Calculated properties

crystal & space group & method & remark & result \\
\hline
LaAuGe & P63mc & MACE-MPA-0 (machine-learned potential) & - & volume of the unit cell (6 atoms) 146.6 Å³ \\
rhombohedral Cu2GeO5 & R-3m, #166 & DFT (r2SCAN) & - & volume of the unit cell (hexagonal axes, Z = 3) 278.6 Å³ \\
NH4Cl phase III & - & rev-vdW-DF2 & - & volume of the unit cell (Z = 1) 55.74 Å³; volume per atom 9.290 Å³ \\
monoclinic barium molybdenum fluoride (BaMoF5) & C2/c, #15 & r2SCAN+U & - & volume of the unit cell 548.0 Å³; number of atoms in the cell 28 \\
orthorhombic PtGe & - & revTPSS & - & volume of the unit cell 128.6 Å³; number of atoms in the cell 8 \\
RbBa2Pt8 & R3m & DFT (r2SCAN) & - & volume of the unit cell (hexagonal axes, Z = 3) 715.8 Å³ \\
rhombohedral ZnAlAsSe & R3m, #160 & DFT (r2SCAN) & - & volume of the unit cell (hexagonal axes) 273.4 Å³; number of atoms in the cell 12 \\
tetragonal intermetallic MoNiAu2 & P4mm, #99 & PET-OMat-S (machine-learned potential) & - & volume of the unit cell 61.93 Å³; number of atoms in the cell 4 \\
rhombohedral gallium aluminum nitride (Ga3AlN4) & R3m, #160 & PET-OMAD-S+D3(BJ) (machine-learned potential) & - & volume of the unit cell (hexagonal axes) 263.2 Å³; number of formula units Z 3 \\
Mg2GaPN4 & Pmn21 & TM & doubtful: the cell isn't fully relaxed & volume of the unit cell (16 atoms) 175.7 Å³ \\
cubic rubidium lithium rhodium fluoride (Rb2LiRhF6) & Fm-3m, #225 & DFT (PBEsol) & - & volume of the unit cell (Z = 4) 550.0 Å³; volume per atom 13.75 Å³ \\
Pb7MgGa16Te16Se16 & C2 & HSEsol & - & volume of the unit cell (112 atoms) 3188 Å³; volume per atom 28.46 Å³ \\
Cu3AgCd2Si2S4Te4 & C2 & DFT (PBEsol) & - & volume of the unit cell 749.6 Å³; number of formula units Z 2 \\
tetragonal intermetallic CrRu4 & I4/m, #87 & SevenNet-l3i5 (machine-learned potential) & - & volume of the unit cell (10 atoms) 137.5 Å³; volume per atom 13.75 Å³ \\
orthorhombic Nb2Ga2GeSi & Pmma, #51 & DFT (r2SCAN) & - & volume of the unit cell 190.2 Å³; number of formula units Z 2; volume per atom 15.85 Å³ \\
monoclinic Ge4Se3Te & Pm, #6 & rev-vdW-DF2 & - & volume of the unit cell (8 atoms) 199.0 Å³; volume per atom 24.87 Å³ \\